Calculations on monolayer BiOBr on TiS2 with r²SCAN+rVV10 with HSE06 band edges (remark: this method failed a lab check: a barrier's change between two contacts, against spectra) yield a hole barrier of 2.06 eV.

With r²SCAN with HSE06 band edges, we obtain for the TlW/a-HfSiO4 interface (remark: a learned potential made the glass; doubtful) a hole barrier of 4.71 eV.

Calculations on the Nb3Ru/a-ZrO2 interface with r²SCAN with HSE06 band edges (remark: a learned potential made the glass; doubtful) yield a hole barrier of 3.998 eV.

Calculations on OsRu on amorphous HfO2 with r²SCAN with HSE06 band edges (remark: a learned potential made the glass; doubtful) yield a hole barrier of 3.439 eV.

With r²SCAN+rVV10 with HSE06 band edges, we obtain for the PtTe2–Bi2Te3 monolayer interface (remark: this method failed a lab check: a barrier's change between two contacts, against spectra) a hole barrier of 1.21 eV.

With r²SCAN with hybrid band edges, we obtain for the a-Ta0.9La0.1O2.4/GaN interface (remark: a learned potential made the glass) a hole barrier of 1.131 eV.

Calculations on the Al3Mo/a-Al2O3 interface with r²SCAN with HSE06 band edges (remark: a learned potential made the glass; doubtful) yield a hole barrier of 4.431 eV.

With r²SCAN with HSE06 band edges, we obtain for largely disordered AgRe on amorphous ZrO2 with 7 O/nm² between them (remark: a learned potential made the glass; doubtful) a hole barrier of 2.651 eV.

With r²SCAN with hybrid band edges, we obtain for the a-Nb0.5Zr0.5O1.64N0.41/4H-SiC interface (remark: a learned potential made the glass) a hole barrier of 1.22 eV.

Calculations on crystalline Mo on amorphous ZrO2 with 4.5 O/nm² between them with r²SCAN with HSE06 band edges (remark: a learned potential made the glass; doubtful) yield a hole barrier of 3.662 eV.

Calculations on the Y/a-Al2O3 interface with r²SCAN with HSE06 band edges (remark: a learned potential made the glass; doubtful) yield a hole barrier of 4.89 eV.

Calculations on the CoCr/a-ZrO2 interface with r²SCAN with HSE06 band edges (remark: a learned potential made the glass; doubtful) yield a hole barrier of 3.71 eV.

With r²SCAN with HSE06 band edges, we obtain for the crystalline Zr3TaN4/a-HfO2 interface, with 2 O/nm² at the interface (remark: a learned potential made the glass; doubtful) a hole barrier of 4.008 eV.

Calculations on the largely disordered NiY/a-ZrO2 interface, with 7 O/nm² at the interface with r²SCAN with HSE06 band edges (remark: a learned potential made the glass; doubtful) yield a hole barrier of 4.326 eV.

With r²SCAN with HSE06 band edges, we obtain for crystalline Ta3Zr on amorphous HfSiO4 with 2 O/nm² between them (remark: a learned potential made the glass; doubtful) a hole barrier of 4.832 eV.

Calculations on the Nb3In/a-HfO2 interface with r²SCAN with HSE06 band edges (remark: a learned potential made the glass; doubtful) yield a hole barrier of 4.067 eV.

With r²SCAN with HSE06 band edges, we obtain for crystalline MoPd on amorphous HfO2 with 7 O/nm² between them (remark: a learned potential made the glass; doubtful) a hole barrier of 2.553 eV.